Simulation summary

We ran r2SCAN on LaZn₄ (space group Cmcm) and found that its resistivity at 300 K (a) is 51 μΩ cm, its resistivity at 300 K (b) is 53 μΩ cm and its resistivity at 300 K (c) is 37 μΩ cm. We ran r2SCAN on La₂MgGa₇ (space group P4̄m2) and found that its resistivity at 300 K (a) is 48 μΩ cm and its resistivity at 300 K (c) is 45 μΩ cm. When TiP-type HfAs (space group P6₃/mmc) is calculated with PBEsol with spin–orbit coupling, the resistivity at 300 K (a) is 34 μΩ cm and the resistivity at 300 K (c) is 57 μΩ cm. When ScPdGe (space group P-62m) is calculated with r2SCAN, the resistivity at 300 K (a) is 68 μΩ cm and the resistivity at 300 K (c) is 32 μΩ cm.